{"formula": "NdGa2", "sg": "P6/mmm", "case": "(10-10) surface, ending in half a plane of Nd over Ga", "xc": "r2SCAN", "surface energy [J/m2]": 1.46}
{"formula": "Sn2CuAs3", "sg": "#9", "case": "(100)-oriented surface", "xc": "r2SCAN+rVV10", "surface energy [J/m2]": 0.78}
{"formula": "Sn4AlPt15", "sg": "#123", "case": "(001)-oriented surface", "xc": "r2SCAN", "surface energy [J/m2]": 1.79}
{"formula": "SnGaTi4", "sg": "#187", "case": "(11-20)-oriented surface, 4.6 Å film", "xc": "PET-OMAD-S (machine-learned potential)", "surface energy [J/m2]": 1.56}
{"formula": "Nb5Si3B", "sg": "#193", "case": "(11-20)-oriented surface", "xc": "r2SCAN", "surface energy [J/m2]": 2.47}
{"formula": "LiMg2CdAlS5", "sg": "C2", "case": "(101) surface", "xc": "r2SCAN+rVV10", "surface energy [J/m2]": 0.74}
{"formula": "Sn5GaMg4", "sg": "#123", "case": "(110)-oriented surface, 9.4 Å film", "xc": "WC", "remark": "doubtful: it includes the strain energy of another functional's geometry", "surface energy [J/m2]": 0.55}
{"formula": "Bi4Hg3Sb2", "sg": "#12", "case": "(110)-oriented surface", "xc": "r2SCAN+rVV10", "surface energy [J/m2]": 0.39}
{"formula": "Tm2MgGe2", "sg": "P4/mbm", "case": "(310) surface", "xc": "r2SCAN", "surface energy [J/m2]": 1.33}
{"formula": "TiB", "sg": "Pnma", "case": "(301) surface", "xc": "r2SCAN", "surface energy [J/m2]": 3.27}
{"formula": "HgCd4Te5", "sg": "I-4", "case": "(312) surface", "xc": "r2SCAN", "surface energy [J/m2]": 0.25}
{"formula": "Ag3Pd", "sg": "#59", "case": "(100)-oriented surface, 4.7 Å film", "xc": "r2SCAN", "surface energy [J/m2]": 1.05}
{"formula": "La3N2S", "sg": "#164", "case": "(11-20)-oriented surface, 3.8 Å film", "xc": "HSE06", "remark": "doubtful: it includes the strain energy of another functional's geometry", "surface energy [J/m2]": 0.74}
{"formula": "AlCoY", "sg": "#74", "case": "(301)-oriented surface", "xc": "r2SCAN", "surface energy [J/m2]": 1.36}
{"formula": "NbCuK2Se4", "sg": "#70", "case": "(100)-oriented surface, 4.3 Å film", "xc": "HSE06", "remark": "doubtful: it includes the strain energy of another functional's geometry", "surface energy [J/m2]": 0.89}
{"formula": "Ga15V47TiBC16", "sg": "#1", "case": "(001)-oriented surface", "xc": "r2SCAN", "surface energy [J/m2]": 2.56}
{"formula": "Au2Ag4Ba3", "sg": "#12", "case": "(31-3)-oriented surface, Au2Ag4Ba3-terminated, with Au2Ag4Ba3 beneath", "xc": "r2SCAN", "surface energy [J/m2]": 0.67}
{"formula": "Ga2Nb3", "sg": "#127", "case": "(310)-oriented surface", "xc": "r2SCAN", "surface energy [J/m2]": 2.40}
{"formula": "MoTa5", "sg": "#164", "case": "(10-10)-oriented surface, 4.0 Å film", "xc": "HSE06", "remark": "doubtful: it includes the strain energy of another functional's geometry", "surface energy [J/m2]": 3.05}
{"formula": "V4Si2C", "sg": "Pbam", "case": "(010) surface", "xc": "r2SCAN", "surface energy [J/m2]": 2.73}
{"formula": "Pt2Mo", "sg": "#71", "case": "(110)-oriented surface, 6.8 Å film", "xc": "r2SCAN", "surface energy [J/m2]": 2.12}
{"formula": "V4O3F9", "sg": "#5", "case": "(001)-oriented surface, terminated by a half layer of O, with F beneath", "xc": "r2SCAN+U", "surface energy [J/m2]": 0.80}
{"formula": "ZrHfO", "sg": "#156", "case": "(11-20)-oriented surface, 4.8 Å film", "xc": "WC", "remark": "doubtful: it includes the strain energy of another functional's geometry", "surface energy [J/m2]": 2.12}
{"formula": "RhSn2", "sg": "I4/mcm", "case": "(101) surface, 6.4 Å film", "xc": "HSE06", "remark": "doubtful: it includes the strain energy of another functional's geometry", "surface energy [J/m2]": 0.90}
{"formula": "Ca2TaMoO6", "sg": "P21/m", "case": "(101) surface", "xc": "r2SCAN+U", "surface energy [J/m2]": 1.51}
{"formula": "Ga24TiGe5O48", "sg": "P2/m", "case": "(101) surface", "xc": "r2SCAN", "surface energy [J/m2]": 0.89}
{"formula": "MoHf3C4", "sg": "#166", "case": "(01-12)-oriented surface, terminated by a half layer of C, with a half layer of Hf, a half layer of C and HfMo beneath", "xc": "r2SCAN", "surface energy [J/m2]": 2.66}
{"formula": "UPt", "sg": "Cmcm", "case": "(001) surface, 7.9 Å film", "xc": "PBEsol+SOC", "surface energy [J/m2]": 1.71}
{"formula": "ZnCuAgGeTe4", "sg": "#82", "case": "(101)-oriented surface", "xc": "r2SCAN", "surface energy [J/m2]": 0.35}
{"formula": "AgBr2", "sg": "#129", "case": "(111)-oriented surface", "xc": "r2SCAN+rVV10", "surface energy [J/m2]": 0.32}
{"formula": "Cs2TlBiO3", "sg": "P213", "case": "(100) surface", "xc": "r2SCAN", "surface energy [J/m2]": 0.31}
{"formula": "ZnIrY", "sg": "#189", "case": "(10-10)-oriented surface", "xc": "r2SCAN", "surface energy [J/m2]": 1.44}